DFT results

| crystal | symmetry | method | unit cell volume [Å³] | number of formula units Z |
|---|---|---|---|---|
| monoclinic NbWS2Se2 | Pm, #6 | rev-vdW-DF2 | 238.9 | 2 |